DFT results

Calculations on BaPbTi2O6 (space group P4/mmm, tetragonal) with PET-MAD-S 1.6 (machine-learned potential) yield a unit cell volume of 124.3 Å³ and a number of atoms in the cell of 10.

With r2SCAN, we obtain for AcMg2Cd4 (space group I4/mmm, tetragonal) a unit cell volume of 341.7 Å³, a number of atoms in the cell of 14 and a volume per atom of 24.41 Å³.

With r2SCAN, we obtain for NdCu3Ru4O12 (space group Im-3) a unit cell volume (Z = 2) of 414.4 Å³ and a volume per atom of 10.36 Å³.

Calculations on ordered Hf0.25Zr0.75Se2 (space group R-3m, rhombohedral) with MACE-MPA-0 (machine-learned potential) yield a unit cell volume (hexagonal axes, 36 atoms) of 795.2 Å³ and a volume per atom of 22.09 Å³.

Calculations on NbMoPd (space group P4/nmm) with CHGNet 0.3.0 (machine-learned potential) yield a unit cell volume (6 atoms) of 99.02 Å³.

With r²SCAN+rVV10, we obtain for 2H-barium cobaltite a unit cell volume (Z = 2) of 128.3 Å³ and a volume per atom of 12.83 Å³.

With PBE, we obtain for Ni16Cd6Ge7 (space group Fm-3m, cubic) a unit cell volume of 1571 Å³, a number of atoms in the cell of 116 and a volume per atom of 13.54 Å³.

With PBEsol, we obtain for NbRu (space group Pmmn, orthorhombic) a unit cell volume (4 atoms) of 62.30 Å³.